* ScNi2Zn4 [I4/mmm]: DFT-r2SCAN EFG Vzz (Sc) 1.18 ×10²¹ V/m², ηQ(Sc) 0.00, magnitude of e²qQ/h at the Sc site 6.29 MHz, highest NQR transition frequency for Sc 1.35 MHz, EFG Vzz (Ni) -3.74 ×10²¹ V/m², ηQ(Ni) 0.00
* MnPdAu2 intermetallic [P4/mmm]: DFT-r2SCAN EFG Vzz (Mn) 0.84 ×10²¹ V/m², ηQ(Mn) 0.00, magnitude of e²qQ/h at the Mn site 6.71 MHz, highest NQR transition frequency for Mn 2.01 MHz, EFG Vzz (Pd) -3.49 ×10²¹ V/m², ηQ(Pd) 0.00
* Ba2Rh3AgBi4 intermetallic [P-4m2]: r²SCAN+rVV10 EFG Vzz (Ba) -1.96 ×10²¹ V/m², ηQ(Ba) 0.49, magnitude of e²qQ/h at the Ba site 11.2 MHz, highest NQR transition frequency for Ba 5.81 MHz, EFG Vzz (Ag) 2.27 ×10²¹ V/m², ηQ(Ag) 0.00
* Tl2Zn3RuF12 [R-3m]: DFT-r2SCAN EFG Vzz (Ru) -24.5 ×10²¹ V/m², ηQ(Ru) 0.00, magnitude of e²qQ/h at the Ru site 272 MHz, highest NQR transition frequency for Ru 81.7 MHz